crystal & space group & functional & remark & result & measured \\
\hline
NbBe12 & Fm-3c & r²SCAN & - & D_calc 2.90 g cm⁻³; decomposition energy ΔEd (compound minus competing phases) 104 meV per atom; cohesive energy (E_coh) 4.06 eV/atom; density of states at the Fermi level 0.27 per eV per atom & NbBe12 (I4/mmm): density 2.91 g/cm³ (polycrystal, pressed sample, 100% dense) \\
Ti4MoRu3 & P4/mmm & r²SCAN & - & Bader partial charge averaged over Ti sites 1.35 e; Bader partial charge averaged over Mo sites -1.03 e; Bader partial charge averaged over Ru sites -1.46 e & - \\
Ag2HgSiSe3S & Pmn21 & r2SCAN+rVV10 & - & compression modulus 52 GPa & - \\
Gd2MgRhO6 & P21/c & HSE06 & - & calculated min. direct gap 1.49 eV & - \\
Sc2Se3 & P-3m1 & LDA & doubtful: it includes the strain energy of another functional's geometry & ΔEf -1.7 eV/atom & - \\
Y2CuGa & Fm-3m & LDA & - & minimum optical phonon frequency ω_min at the Γ point (imaginary modes negative) 71.81 1/cm & - \\
FePd2 & Immm & r²SCAN & - & volume dependence of the magnetic moment, ∂ln m/∂ln V 0.26; bulk modulus 169 GPa & - \\
Sr2MgSi2O7 & P21/c & r²SCAN & - & principal EFG component Vzz at the Mg site -1.99 ×10²¹ V/m²; quadrupole asymmetry parameter for magnesium 0.39; Mg quadrupolar coupling constant CQ (absolute value) 9.56 MHz; max. NQR freq. (Mg) 2.79 MHz & - \\